DFT results

| Formula | Space group | System | Theory | Remark | Result |
|---|---|---|---|---|---|
| platinum tetrafluoride | Fdd2 | F_{i} center, in the growth limit that most favours this defect | r2SCAN with HSE06 band edges | - | energy of formation for net charge +1 with the electron chemical potential at the VBM 1.43 eV; energy of formation for net charge 0 with the electron chemical potential at the VBM 2.08 eV; energy of formation for net charge -1 with the electron chemical potential at the VBM 4.09 eV |
| scheelite-type CaF4Zn | - | H_{i} center, in the growth limit that most favours this defect | r2SCAN with HSE06 band edges | - | energy of formation for net charge +1 with the electron chemical potential at the VBM -3.34 eV; energy of formation for net charge -1 with the electron chemical potential at the VBM 7.46 eV |
| CaGe2O5 | P-1 | Cl on O's site, site 2i at 0.38 0.23 0.07, in the growth that favours it most | r2SCAN with HSE06 band edges | - | energy of formation for net charge -1 with the electron chemical potential at the VBM 6.92 eV |
| ordered Ga1.75Al0.25O3 | P-1 | Al_{i} center, in the growth limit that most favours this defect | r2SCAN with HSE06 band edges | further charges may be stable | energy of formation for net charge +3 with the electron chemical potential at the VBM -5.58 eV |